DFT results

InAl3As4 in P-43m, Si incorporated on the Al sublattice (Si_Al) by r2SCAN with HSE06 band edges (remark: further charges may be stable) => (+1/-1) thermodynamic transition level above the valence band edge 2.02 eV, (+1/-1) thermodynamic transition level below the conduction band edge 0.16 eV